With DFT (PBE), we obtain for InBr (Cmcm) a unit cell volume of 273.7 Å³ and a number of formula units Z of 4.

With r2SCAN meta-GGA, we obtain for NbIrNiZn (I4̄m2, tetragonal) a cell volume of 111.3 Å³ and a number of atoms in the cell of 8.

With HSEsol, we obtain for half-Heusler HfCoSb a unit-cell volume of 211.6 Å³, a number of formula units Z of 4 and a volume per atom of 17.63 Å³.

Calculations on KPbSnH (P3m1, trigonal) with r²SCAN+rVV10 yield a cell volume V (Z = 1) of 113.9 Å³.

With r²SCAN+rVV10, we obtain for GaSbSe (P3m1, trigonal) a conventional cell volume (Z = 2) of 172.1 Å³ and a volume per atom of 28.68 Å³.

With DFT-LDA, we obtain for SrCaNH (Imma, orthorhombic) a unit cell volume (Z = 8) of 538.1 Å³.

With r2SCAN meta-GGA, we obtain for ScSi2O6 (I4/mcm) a cell volume V (36 atoms) of 368.3 Å³.

With DFT (PBEsol), we obtain for SrPb₅Te₆ (C2/m, monoclinic) a volume of the unit cell (Z = 2) of 815.8 Å³.

With r²SCAN+rVV10, we obtain for Sb₂B₄O₈(C₂O₄) (P2₁/c, monoclinic) a cell volume V of 531.6 Å³ and a number of formula units Z of 2.

With DFT-LDA, we obtain for CsNCO (R3m, rhombohedral) a cell volume V (hexagonal axes) of 291.4 Å³ and a number of atoms in the cell of 12.

Calculations on ZrZnSnAl (Pmmm, orthorhombic) with PET-OMat-S (machine-learned potential) yield a volume of the conventional unit cell of 76.07 Å³ and a number of formula units Z of 1.

With r2SCAN meta-GGA, we obtain for TiW (R3̄m, rhombohedral) a volume of the conventional unit cell (hexagonal axes, Z = 3) of 99.02 Å³ and a volume per atom of 16.50 Å³.